First-principles data

Calculations on monoclinic SrV3NSe4 in C2/m with r²SCAN+rVV10 (remark: the magnetic order is undecided) yield a magnetic moment of 4.00 μB/formula unit.

With PBE+D3+U, we obtain for TmMg in Pm-3m (remark: other calculations of this phase find no net moment) a magnetic moment of 1.37 μB/formula unit.

Calculations on alpha-iron trifluoride with GGA-PBEsol yield a magnetic moment of 0.00 μB/formula unit.

Calculations on orthorhombic Zr36Ni11BiN12 in Pmm2 with r²SCAN yield a magnetic moment of 0.00 μB/formula unit.

Calculations on tetragonal TaFe2Rh in P4/mmm with r²SCAN (remark: the magnetic order is undecided) yield a magnetic moment of 5.02 μB/formula unit.

Calculations on orthorhombic CsLi2Cl3 in Cmc21 with r²SCAN+rVV10 yield a magnetic moment of 0.00 μB/formula unit.

Calculations on monoclinic KPrSiS4 in P21 with r²SCAN (remark: 4f moments left out) yield a magnetic moment of 0.00 μB/formula unit.

With GGA-PBE, we obtain for rhombohedral CdNiO3 in R-3 a magnetic moment of 0.00 μB/formula unit.

Calculations on rhombohedral Ca2PdZrO6 in R3 with r²SCAN yield a magnetic moment of 0.00 μB/formula unit.

With DFT-LDA, we obtain for U2RhIn8 in P4/mmm (remark: not the ground state) a magnetic moment of 4.81 μB/formula unit.

Calculations on tetragonal cadmium silicon arsenide in P-42c with r²SCAN+rVV10 yield a magnetic moment of 0.00 μB/formula unit.

With r²SCAN+rVV10, we obtain for monoclinic In5Te6 in C2/m a magnetic moment of 0.00 μB/formula unit.

Calculations on rhombohedral Zr4C3N in R-3m with r²SCAN yield a magnetic moment of 0.00 μB/formula unit.

Calculations on monoclinic IrNiAg3Pt2 in Cm with DFT-LDA (remark: another spin order may be lower) yield a magnetic moment of 1.04 μB/formula unit.

With vdW-DF2, we obtain for spinel ZnCr2Se4 a magnetic moment of 6.00 μB/formula unit.

With r²SCAN, we obtain for hexagonal ScMoSi in P-62m (remark: the magnetic order is undecided) a magnetic moment of 0.7 μB/formula unit.

With r²SCAN, we obtain for tetragonal ReOsGaSi2 in I4mm a magnetic moment of 0.00 μB/formula unit.

With r²SCAN, we obtain for GdCo9Si2 in I41/amd a magnetic moment of 5.46 μB/formula unit.

Calculations on half-Heusler DyNiBi with r²SCAN (remark: 4f moments left out) yield a magnetic moment of 0.00 μB/formula unit.

Calculations on hexagonal Ni2NBr in P-6m2 with r²SCAN (remark: another spin order may be lower) yield a magnetic moment of 3.80 μB/formula unit.

Calculations on orthorhombic Gd3UO4Cl4 in Pmm2 with r²SCAN+U yield a magnetic moment of 0.00 μB/formula unit.

With r²SCAN, we obtain for hexagonal gadolinium oxycyanamide in P63/mmc a magnetic moment of 0.00 μB/formula unit.

Calculations on Cr4CN3 in P-6m2 with GGA-PBE yield a magnetic moment of 0.00 μB/formula unit.

With HSE, we obtain for tetragonal Fe6GaMg in P4/mmm (remark: doubtful: it relaxed to a cell whose proportions differ from the given one's by over 8%; another spin order may be lower) a magnetic moment of 16.84 μB/formula unit.

With HISS, we obtain for hexagonal FePdNi in P-6m2 (remark: another spin order may be lower) a magnetic moment of 4.38 μB/formula unit.

With r²SCAN, we obtain for tetragonal LiAgBeSiS4 in I-4 a magnetic moment of 0.00 μB/formula unit.

With r²SCAN+rVV10, we obtain for tetragonal LiBeP in P4/nmm a magnetic moment of 0.00 μB/formula unit.

With SCAN+rVV10, we obtain for orthorhombic V2FePt5 in Cmmm (remark: doubtful; another spin order may be lower) a magnetic moment of 1.08 μB/formula unit.

With r²SCAN+rVV10, we obtain for monoclinic Na2UPuTe4 in P2/m a magnetic moment of 8.0 μB/formula unit.

Calculations on orthorhombic AgCdInS3 in C2221 with r²SCAN+rVV10 yield a magnetic moment of 0.00 μB/formula unit.

With r²SCAN, we obtain for CrB-type VB in Cmcm a magnetic moment of 0.00 μB/formula unit.

Calculations on Cs4RhO4 in C2/m with vdW-DF-cx (remark: another spin order may be lower) yield a magnetic moment of 3.00 μB/formula unit.